Calculated properties

formula; symmetry; case; functional; work function [eV]
Sr6Ge5N2; #59; (010) surface, Ge-terminated, with Sr, Sr, Ge and N beneath; r2SCAN; 3.11